We ran r²SCAN on the zirconium nickel phosphide Zr6NiP2 in P-62m and found that its bulk modulus B0 is 135 GPa.
We ran r²SCAN on the calcium iron oxide CaFe3O5 in Cmcm and found that its bulk modulus B0 is 180 GPa.
When intermetallic Ni4Pt5Zn in P4/mmm is calculated with r²SCAN, the bulk modulus B0 is 222 GPa.
We ran r²SCAN on the thorium iron antimonide ThFe4Sb12 in Im-3 and found that its bulk modulus B0 is 99 GPa.
When the molybdenum nickel germanide Mo2Ni3Ge in P6_3/mmc (no spin) is calculated with r²SCAN, the bulk modulus B0 is 257 GPa.
We ran r²SCAN on intermetallic Ta5Mn4Co in P4/mmm and found that its bulk modulus B0 is 246 GPa.
When the calcium lanthanum indium nitride Ca2LaInN in P4/mmm is calculated with r2SCAN+rVV10, the bulk modulus B0 is 60 GPa.
We ran EAM (force field) on Fe7Ni in P2/m and found that its bulk modulus B0 is 165 GPa.